First-principles data

formula, symmetry, method, remark, result
Ba(O2)2, C2/c, DFT (r2SCAN), has imaginary modes, minimum phonon frequency (negative if imaginary) -58 1/cm
Ba2MnGaSe5, Cmc21, r2SCAN+rVV10, has imaginary modes, minimum phonon frequency (negative if imaginary) -72 1/cm
Cs2UCl5F, Cm, r2SCAN+U, has imaginary modes, minimum phonon frequency (negative if imaginary) -22 1/cm; upper limit of the phonon spectrum 513 1/cm; highest LO phonon frequency at Γ 513 1/cm
SrGeAs2, I-42d, r2SCAN+rVV10, has imaginary modes, minimum phonon frequency (negative if imaginary) -47 1/cm; upper limit of the phonon spectrum 298 1/cm; highest LO phonon frequency at Γ 298 1/cm
tetragonal YOF, P4/nmm, DFT (r2SCAN), has imaginary modes, minimum phonon frequency (negative if imaginary) -158 1/cm; upper limit of the phonon spectrum 645 1/cm; highest LO phonon frequency at Γ 626 1/cm
Sr2ZnTeO6, C2/m, DFT (r2SCAN), has imaginary modes, minimum phonon frequency (negative if imaginary) -45 1/cm; upper limit of the phonon spectrum 756 1/cm; highest LO phonon frequency at Γ 738 1/cm
strontium tantalum vanadium oxide Sr3Ta2VO9, P-3m1, r2SCAN+U, has imaginary modes, minimum phonon frequency (negative if imaginary) -124 1/cm; upper limit of the phonon spectrum 854 1/cm; highest LO phonon frequency at Γ 853 1/cm
InTa(PO4)2, C2/m, DFT (r2SCAN), has imaginary modes, minimum phonon frequency (negative if imaginary) -54 1/cm; upper limit of the phonon spectrum 1277 1/cm